Calculated properties

1. Cu(NH3)2Br (space group C2/c): r2SCAN+rVV10 and r2SCAN vibrational frequency with the highest IR intensity 3344 cm-1, absolute infrared intensity of the most intense band 1859 km/mol, infrared intensity sum 4625 km/mol, ω_LO,max 3434 cm-1